Q: What does r2SCAN+rVV10 shifted to the HSE06 gap give for PbS6Sn2U [#146]?
A: The refractive index at 589 nm (across c) is 4.24 and the refractive index at 589 nm (along c) is 3.54.

Task: estimate the r2SCAN+rVV10 shifted to the HSE06 gap result for C12H19BiN2O4S [#7].
Answer: refractive index at 589 nm (at 18° from c) 1.67, refractive index at 589 nm (along b) 1.72 and refractive index at 589 nm (at 35° from a) 1.78

Task: estimate the r2SCAN shifted to the HSE06 gap result for Li3BaReN3 [R-3].
Answer: refractive index at 589 nm (across c) 2.57 and refractive index at 589 nm (along c) 3.10

Task: estimate the r2SCAN shifted to the HSE06 gap result for BaCoIO6 [#149].
Answer: refractive index at 589 nm (across c) 1.99 and refractive index at 589 nm (along c) 1.86

Task: estimate the r2SCAN shifted to the HSE06 gap result for BeCd4S5 [#82].
Answer: refractive index at 589 nm (across c) 2.43 and refractive index at 589 nm (along c) 2.44

Q: What does r2SCAN shifted to the HSE06 gap give for BaVS3 (barium vanadium sulfide) [#62]?
A: The refractive index at 589 nm (along a) is 3.77, the refractive index at 589 nm (along b) is 2.98 and the refractive index at 589 nm (along c) is 3.32.

Task: estimate the r2SCAN shifted to the HSE06 gap result for PdS2O7 [P21/c].
Answer: refractive index at 589 nm (at 44° from a) 1.76, refractive index at 589 nm (along b) 1.78 and refractive index at 589 nm (at 13° from c) 1.80

Q: What does r2SCAN+rVV10 shifted to the HSE06 gap give for BaGd2Se4 [#62]?
A: The refractive index at 589 nm (along a) is 2.66, the refractive index at 589 nm (along b) is 2.75 and the refractive index at 589 nm (along c) is 2.73.

Task: estimate the r2SCAN+U+rVV10 shifted to the HSE06 gap result for Br3InV [#62].
Answer: refractive index at 589 nm (along a) 2.37, refractive index at 589 nm (along b) 2.43 and refractive index at 589 nm (along c) 2.31

Task: estimate the r2SCAN+rVV10 shifted to the HSE06 gap result for CaNbRbS4 [#11].
Answer: refractive index at 589 nm (nearly perpendicular to the ab plane) 2.32, refractive index at 589 nm (along b) 2.38 and refractive index at 589 nm (at 6° from a) 2.44

Task: estimate the r2SCAN+rVV10 shifted to the HSE06 gap result for BaOSrTe [#63].
Answer: refractive index at 589 nm (along a) 2.30, refractive index at 589 nm (along b) 2.25 and refractive index at 589 nm (along c) 2.31

Q: What does r2SCAN+U shifted to the HSE06 gap give for Co3MgMnO8 [#5]?
A: The refractive index at 589 nm (perpendicular to the ab plane) is 2.26, the refractive index at 589 nm (at 5° from b) is 2.73 and the refractive index at 589 nm (at 5° from a) is 2.80.

Q: What does r2SCAN+U shifted to the HSE06 gap give for Mn2O3F [Cmcm]?
A: The refractive index at 589 nm (along a) is 3.41, the refractive index at 589 nm (along b) is 3.23 and the refractive index at 589 nm (along c) is 3.11.

Task: estimate the r2SCAN+rVV10 shifted to the HSE06 gap result for C10H18CaCl2N2O4 [P21/c].
Answer: refractive index at 589 nm (at 52° from c) 1.60, refractive index at 589 nm (at 34° from a) 1.64 and refractive index at 589 nm (along b) 1.67

Task: estimate the r2SCAN shifted to the HSE06 gap result for NaCa4F10 [C2/m].
Answer: refractive index at 589 nm (along b) 1.44, refractive index at 589 nm (at 43° from c) 1.45 and refractive index at 589 nm (at 38° from a) 2.07

Task: estimate the r2SCAN shifted to the HSE06 gap result for Cs2Li2O4Ti [#2].
Answer: refractive index at 589 nm (at 30° from b) 1.79, refractive index at 589 nm (at 29° from a) 1.82 and refractive index at 589 nm (at 29° from c) 1.84

Task: estimate the r2SCAN shifted to the HSE06 gap result for KPbIF2 [Cmcm].
Answer: refractive index at 589 nm (along a) 2.01, refractive index at 589 nm (along b) 1.93 and refractive index at 589 nm (along c) 1.98

Task: estimate the r2SCAN+U shifted to the HSE06 gap result for CoF5La [#15].
Answer: refractive index at 589 nm (along b) 1.49, refractive index at 589 nm (along c) 1.49 and refractive index at 589 nm (perpendicular to the bc plane) 1.52

Q: What does r2SCAN+rVV10 shifted to the HSE06 gap give for AsCdK [#129]?
A: The refractive index at 589 nm (across c) is 3.44 and the refractive index at 589 nm (along c) is 3.33.

Task: estimate the r2SCAN shifted to the HSE06 gap result for Ca3GaN3 [#64].
Answer: refractive index at 589 nm (along a) 2.43, refractive index at 589 nm (along b) 2.42 and refractive index at 589 nm (along c) 2.36

Task: estimate the r2SCAN+rVV10 shifted to the HSE06 gap result for struvite-type KMgAsO4·6H2O.
Answer: refractive index at 589 nm (along a) 1.53, refractive index at 589 nm (along b) 1.52 and refractive index at 589 nm (along c) 1.51

Task: estimate the r2SCAN+U shifted to the HSE06 gap result for mullite-type Bi2Fe2Ga2O9.
Answer: refractive index at 589 nm (along a) 2.16, refractive index at 589 nm (along b) 2.18 and refractive index at 589 nm (along c) 2.16

Q: What does r2SCAN+rVV10 shifted to the HSE06 gap give for Br6GaRb2Sc [#148]?
A: The refractive index at 589 nm (across c) is 2.03 and the refractive index at 589 nm (along c) is 1.99.

Task: estimate the r2SCAN shifted to the HSE06 gap result for CuH4KNa2 [#82].
Answer: refractive index at 589 nm (across c) 2.01 and refractive index at 589 nm (along c) 2.05